DFT results

| Formula | Symmetry | Functional | Result |
|---|---|---|---|
| Y6AsP3Se2 | C2/m | r2SCAN meta-GGA | imaginary dielectric function ε_2 (interband only) at 3 eV 8.3; imaginary dielectric function ε_2 (interband only) at 5 eV 8.7 |
| CuCoTa4 | P4/mcc | r2SCAN meta-GGA | imaginary dielectric function ε_2 (interband only) at 0.5 eV 77; imaginary dielectric function ε_2 (interband only) at 0.75 eV 54; imaginary dielectric function ε_2 (interband only) at 1 eV 40; imaginary dielectric function ε_2 (interband only) at 1.25 eV 35; imaginary dielectric function ε_2 (interband only) at 1.5 eV 32; imaginary dielectric function ε_2 (interband only) at 2 eV 23 |
| CaSn | I4/mmm | r2SCAN meta-GGA | imaginary dielectric function ε_2 (interband only) at 0.5 eV 17; imaginary dielectric function ε_2 (interband only) at 0.75 eV 17; imaginary dielectric function ε_2 (interband only) at 1 eV 24; imaginary dielectric function ε_2 (interband only) at 1.25 eV 19; imaginary dielectric function ε_2 (interband only) at 1.5 eV 17; imaginary dielectric function ε_2 (interband only) at 2 eV 15 |
| Ag3Sr2 | Cmcm | r2SCAN meta-GGA | imaginary dielectric function ε_2 (interband only) at 0.5 eV 49; imaginary dielectric function ε_2 (interband only) at 0.75 eV 26; imaginary dielectric function ε_2 (interband only) at 1 eV 22; imaginary dielectric function ε_2 (interband only) at 1.25 eV 23; imaginary dielectric function ε_2 (interband only) at 1.5 eV 16; imaginary dielectric function ε_2 (interband only) at 2 eV 10 |
| Au2Ag3Sc4 | P-3m1 | r2SCAN meta-GGA | imaginary dielectric function ε_2 (interband only) at 3 eV 9.3; imaginary dielectric function ε_2 (interband only) at 5 eV 8.3 |
| Zn6ScY5 | Cmmm | r2SCAN meta-GGA | imaginary dielectric function ε_2 (interband only) at 0.5 eV 16; imaginary dielectric function ε_2 (interband only) at 0.75 eV 8.4; imaginary dielectric function ε_2 (interband only) at 1 eV 11; imaginary dielectric function ε_2 (interband only) at 1.25 eV 18; imaginary dielectric function ε_2 (interband only) at 1.5 eV 20; imaginary dielectric function ε_2 (interband only) at 2 eV 17 |
| WMnRh2 | P4/mmm | r2SCAN meta-GGA | imaginary dielectric function ε_2 (interband only) at 3 eV 29; imaginary dielectric function ε_2 (interband only) at 5 eV 9.1 |
| AgBa4 | Pm-3m | r2SCAN meta-GGA | imaginary dielectric function ε_2 (interband only) at 3 eV 1.8; imaginary dielectric function ε_2 (interband only) at 5 eV 1.5 |
| Cu6Mg2As5 | I4/mmm | r2SCAN meta-GGA | imaginary dielectric function ε_2 (interband only) at 3 eV 9.5; imaginary dielectric function ε_2 (interband only) at 5 eV 9.1 |
| TaTiS4 | C2/m | r2SCAN+rVV10 | imaginary dielectric function ε_2 (interband only) at 0.5 eV 4.4; imaginary dielectric function ε_2 (interband only) at 0.75 eV 1.3; imaginary dielectric function ε_2 (interband only) at 1 eV 5.9; imaginary dielectric function ε_2 (interband only) at 1.25 eV 7.6; imaginary dielectric function ε_2 (interband only) at 1.5 eV 9.5; imaginary dielectric function ε_2 (interband only) at 2 eV 11 |
| AuCu4 | C2/m | r2SCAN meta-GGA | imaginary dielectric function ε_2 (interband only) at 0.5 eV 100; imaginary dielectric function ε_2 (interband only) at 0.75 eV 26; imaginary dielectric function ε_2 (interband only) at 1 eV 9.0; imaginary dielectric function ε_2 (interband only) at 1.25 eV 4.2; imaginary dielectric function ε_2 (interband only) at 1.5 eV 2.4; imaginary dielectric function ε_2 (interband only) at 2 eV 8.3 |
| LaAuCd2 | Cmcm | r2SCAN meta-GGA | imaginary dielectric function ε_2 (interband only) at 0.5 eV 63; imaginary dielectric function ε_2 (interband only) at 0.75 eV 38; imaginary dielectric function ε_2 (interband only) at 1 eV 25; imaginary dielectric function ε_2 (interband only) at 1.25 eV 26; imaginary dielectric function ε_2 (interband only) at 1.5 eV 27; imaginary dielectric function ε_2 (interband only) at 2 eV 24 |
| Bi2Sn2Hg | P4/mbm | r2SCAN+rVV10 | imaginary dielectric function ε_2 (interband only) at 0.5 eV 95; imaginary dielectric function ε_2 (interband only) at 0.75 eV 56; imaginary dielectric function ε_2 (interband only) at 1 eV 47; imaginary dielectric function ε_2 (interband only) at 1.25 eV 43; imaginary dielectric function ε_2 (interband only) at 1.5 eV 39; imaginary dielectric function ε_2 (interband only) at 2 eV 38 |
| NiSmSb2 | P4/nmm | r2SCAN meta-GGA | imaginary dielectric function ε_2 (interband only) at 0.5 eV 98; imaginary dielectric function ε_2 (interband only) at 0.75 eV 51; imaginary dielectric function ε_2 (interband only) at 1 eV 31; imaginary dielectric function ε_2 (interband only) at 1.25 eV 24; imaginary dielectric function ε_2 (interband only) at 1.5 eV 14; imaginary dielectric function ε_2 (interband only) at 2 eV 9.8 |
| Al2Ir2Co3Ti | P-4m2 | r2SCAN meta-GGA | imaginary dielectric function ε_2 (interband only) at 0.5 eV 22; imaginary dielectric function ε_2 (interband only) at 0.75 eV 13; imaginary dielectric function ε_2 (interband only) at 1 eV 19; imaginary dielectric function ε_2 (interband only) at 1.25 eV 21; imaginary dielectric function ε_2 (interband only) at 1.5 eV 25; imaginary dielectric function ε_2 (interband only) at 2 eV 29 |
| InIr2La6 | C2/m | r2SCAN meta-GGA | imaginary dielectric function ε_2 (interband only) at 0.5 eV 68; imaginary dielectric function ε_2 (interband only) at 0.75 eV 57; imaginary dielectric function ε_2 (interband only) at 1 eV 48; imaginary dielectric function ε_2 (interband only) at 1.25 eV 33; imaginary dielectric function ε_2 (interband only) at 1.5 eV 25; imaginary dielectric function ε_2 (interband only) at 2 eV 18 |